{"formula": "PrRh6Ge4", "sg": "#187", "xc": "r2SCAN", "formation energy relative to the convex hull [meV per atom]": 0.0, "D(E_F) [per eV per atom]": 0.35, "bare linear specific-heat coefficient γ_b [mJ/(mol K²)]": 9.1, "density [g/cc]": 10.12}
{"formula": "ZrNbW4", "sg": "#216", "xc": "r2SCAN", "formation energy relative to the convex hull [meV per atom]": 69, "atomization energy per atom [eV/atom]": 7.36, "D(E_F) [per eV per atom]": 0.43, "bare linear specific-heat coefficient γ_b [mJ/(mol K²)]": 6.12, "density [g/cc]": 14.18, "formation energy per atom including spin-orbit coupling [eV/atom]": -0.018}
{"formula": "CoHf3Se6", "sg": "R-3", "xc": "r2SCAN", "formation energy relative to the convex hull [meV per atom]": 89, "atomization energy per atom [eV/atom]": 5.21, "D(E_F) [per eV per atom]": 0.35, "bare linear specific-heat coefficient γ_b [mJ/(mol K²)]": 8.2, "density [g/cc]": 8.03, "formation energy per atom including spin-orbit coupling [eV/atom]": -1.307}
{"formula": "BaAg4Sb2", "sg": "P42/mnm", "xc": "r2SCAN", "formation energy relative to the convex hull [meV per atom]": 46, "atomization energy per atom [eV/atom]": 3.03, "D(E_F) [per eV per atom]": 0.22, "bare linear specific-heat coefficient γ_b [mJ/(mol K²)]": 3.64, "density [g/cc]": 7.93, "formation energy per atom including spin-orbit coupling [eV/atom]": -0.370}
{"formula": "MnCu4Zn5", "sg": "#123", "xc": "r2SCAN", "formation energy relative to the convex hull [meV per atom]": 19, "atomization energy per atom [eV/atom]": 2.72, "D(E_F) [per eV per atom]": 0.28, "bare linear specific-heat coefficient γ_b [mJ/(mol K²)]": 6.5, "density [g/cc]": 8.23}
{"formula": "WPt6Cu5", "sg": "#65", "xc": "r2SCAN", "formation energy relative to the convex hull [meV per atom]": 10, "atomization energy per atom [eV/atom]": 5.34, "D(E_F) [per eV per atom]": 0.48, "bare linear specific-heat coefficient γ_b [mJ/(mol K²)]": 13.6, "density [g/cc]": 16.75, "formation energy per atom including spin-orbit coupling [eV/atom]": -0.198}
{"formula": "Ni7Au", "sg": "#225", "xc": "r2SCAN", "formation energy relative to the convex hull [meV per atom]": 99, "atomization energy per atom [eV/atom]": 4.40, "D(E_F) [per eV per atom]": 1.17, "bare linear specific-heat coefficient γ_b [mJ/(mol K²)]": 22.08, "density [g/cc]": 11, "formation energy per atom including spin-orbit coupling [eV/atom]": 0.085}
{"formula": "Ti2Rh6H", "sg": "#225", "xc": "r2SCAN", "formation energy relative to the convex hull [meV per atom]": 0.0, "atomization energy per atom [eV/atom]": 5.55, "D(E_F) [per eV per atom]": 0.50, "bare linear specific-heat coefficient γ_b [mJ/(mol K²)]": 10.62, "density [g/cc]": 10.43}